r2SCANh predicts that Mg15In8SnP8N32 (space group P1, No. 1) has a volume of the conventional unit cell (64 atoms) of 764.2 Å³.
DFT-r2SCAN predicts that Ba3SSe2 (space group C2/c, No. 15) has a unit cell volume (24 atoms) of 852.3 Å³.
PBEsol+U gives Zn3As2O8 (space group P-1, No. 2) a conventional cell volume of 158.7 Å³ and a number of formula units Z of 1.
DFT-r2SCAN gives Ac3HfAs5 (space group P63/m, No. 176) a conventional cell volume of 477.0 Å³, a number of atoms in the cell of 18 and a volume per atom of 26.50 Å³.
PET-MAD-S 1.6 (machine-learned potential) gives ZnGeSi2P4 (space group I-4, No. 82) (remark: doubtful: it relaxed to a cell whose proportions differ from the given one's by over 8%) a unit cell volume of 308.2 Å³ and a number of atoms in the cell of 16.
MACE-MPA-0 (machine-learned potential) gives ZrTiGe (space group P4/nmm, No. 129) a unit cell volume of 108.5 Å³ and a number of atoms in the cell of 6.
DFT (LDA) gives gallium nitride (space group P-6m2, No. 187) a cell volume of 19.65 Å³ and a number of atoms in the cell of 2.
r2SCAN+rVV10 gives Ba3AsN (space group P63/mmc, No. 194) a conventional cell volume of 298.0 Å³, a number of formula units Z of 2 and a volume per atom of 29.80 Å³.